Computed values

Calculations on the strontium copper fluoride SrCuF₄ (No. 140) with PBEsol+SOC yield a largest atomic spin magnetic moment of 0.690 μB and a maximum absolute site-resolved orbital moment m_orb of 0.040 μB.
With r²SCAN+rVV10, we obtain for Rb₂V₂Br₅Cl (No. 38) (remark: not the ground state) a largest atomic spin magnetic moment of 2.606 μB.
Calculations on the strontium lanthanum iron oxide Sr₂LaFeO₆ (No. 225) with SCAN (remark: not the ground state) yield a largest atomic spin magnetic moment of 2.601 μB.
Calculations on VClBr₃ (No. 31) (3 GPa) with r²SCAN+D3(BJ) yield a largest atomic spin magnetic moment of 0.976 μB.